HSE06+D3 predicts that Sb2Se3 (P21/c, monoclinic) has a conventional cell volume of 518.4 Å³ and a number of formula units Z of 4.

revTPSS predicts that Zr6RuOs2 (I4/mmm, tetragonal) has a cell volume V (18 atoms) of 337.5 Å³.

r²SCAN+rVV10 gives Hg8Cd7MoTe8S8 (P1) a conventional cell volume (32 atoms) of 946.2 Å³.

PET-OMat-S (machine-learned potential) gives V6WO12 (R-3, rhombohedral) a unit-cell volume (hexagonal axes) of 614.1 Å³ and a number of formula units Z of 3.

DFT (r2SCAN) gives BaNiAl4 (Pmma, orthorhombic) a unit cell volume (12 atoms) of 249.2 Å³ and a volume per atom of 20.77 Å³.

HSE06+D3(BJ) predicts that BiYO3 (R-3, rhombohedral) has a unit cell volume (hexagonal axes) of 444.7 Å³ and a number of formula units Z of 6.

DFT (r2SCAN) predicts that CaAl2O4 (P21/m, monoclinic) has a unit cell volume (Z = 2) of 144.6 Å³.

DFT (r2SCAN) predicts that Cs2AgGeCl5 (Ima2, orthorhombic) has a unit-cell volume (Z = 4) of 1220 Å³.

DFT-PBEsol gives BaSrPdAl (R3m, rhombohedral) a unit-cell volume (hexagonal axes, 12 atoms) of 418.9 Å³.

DFT (r2SCAN) gives NbVO5 (I-4) a volume of the conventional unit cell (56 atoms) of 800.2 Å³.

rigid-ion Morse (force field) predicts that TiSi3O8 (Immm) has a unit cell volume (24 atoms) of 213.0 Å³ and a volume per atom of 8.876 Å³.

DFT-PBEsol gives rock-salt ScSb (Fm-3m, cubic) a conventional cell volume (Z = 4) of 195.5 Å³.